Simulation summary

formula; symmetry; method; result
MgWO₄; I4₁/a; MACE-MPA-0 (machine-learned potential); unit cell volume (Z = 4) 278.1 Å³
Au3Zn; I4/mmm; r2SCAN+SOC; "unit cell volume 132.2 Å³; number of atoms in the cell 8"
CuAu-ordered InGaSb₂; -; LDA; "unit cell volume 122.9 Å³; number of atoms in the cell 4"
Ga₅N₂PAs₂; R3m; r2SCAN; unit cell volume (hexagonal axes, Z = 3) 524.5 Å³
Nb₂VAu; P4/mmm; PBEsol; "unit cell volume 65.31 Å³; number of formula units Z 1"
YZnPtGe₂; F222; r2SCAN; "unit cell volume 359.5 Å³; number of formula units Z 4"
C₈H₅N₄NaO₄; P-1; r2SCAN+rVV10; "unit cell volume 491.0 Å³; number of atoms in the cell 44"
Mg₃Ag₃Ga₈; Immm; r2SCAN; "unit cell volume 504.3 Å³; number of formula units Z 2; volume per atom 18.01 Å³"